{"compound": "CuAlSe2 (110) [I-42d]/CaHCl (001) [P4/nmm] heterostructure", "method": "r2SCAN+rVV10 with HSE06 band edges", "valence band offset Ev(film) − Ev(substrate) [eV]": 1.47, "conduction band offset Ec(film) − Ec(substrate) [eV]": -1.14}
{"compound": "TlAsS2 (001) [P2_1/c]/AlInAs2 (001) [P-4m2] [zincblende (100)] heterostructure", "method": "r2SCAN+rVV10 with HSE06 band edges", "valence band offset Ev(film) − Ev(substrate) [eV]": -0.962, "conduction band offset Ec(film) − Ec(substrate) [eV]": -0.205}